orthorhombic HfVMo<sub>2</sub>N<sub>2</sub> in Amm2, #38 was studied in DFT-PBEsol, where its V/N equals 12.4 Å^3/atom.
Within DFT-r2SCAN, monoclinic ZrTa<sub>5</sub>C<sub>6</sub> in C2/m, #12 is found to have a V/N of 11.4 Å^3/atom.
Within DFT-r2SCAN, hexagonal Mg<sub>7</sub>Zn<sub>3</sub> in P6<sub>3</sub>mc, #186 is found to have a V/N of 20.2 Å^3/atom.
Within DFT-r2SCAN, tetragonal NiCu<sub>2</sub>Au in I-4m2, #119 is found to have a V/N of 12.7 Å^3/atom.